Computed values

## SnTa2O6 (space group R3m)
DFT (r2SCAN) results
unit cell volume (hexagonal axes): 1105 Å³
number of atoms in the cell: 81
volume per atom: 13.64 Å³

## zirconium platinum carbide Zr$_{3}$PtC (space group Cmcm)
DFT (r2SCAN) results
unit cell volume (20 atoms): 354.0 Å³
volume per atom: 17.70 Å³